Computed values

| Compound | Symmetry | Case | Functional | Remark | Result |
|---|---|---|---|---|---|
| Se2S | C2 | +0.5% biaxial strain in the (010) plane | r2SCAN+rVV10 | doubtful: it relaxed to a cell whose proportions differ from the given one's by over 8% | energy relative to the unstrained cell 0.249 meV/atom; mean in-plane stress, positive in tension 0.304 GPa |
| ZrSrN2 | I4_1/amd | - | DFT (r2SCAN) | - | quadrupole coupling size (Zr) 94.0 MHz; highest NQR line (Zr) 28.2 MHz; field gradient Vzz (N) 2.42 ×10²¹ V/m²; field gradient's asymmetry (N) 0.84; quadrupole coupling size (N) 1.19 MHz; highest NQR line (N) 1.15 MHz |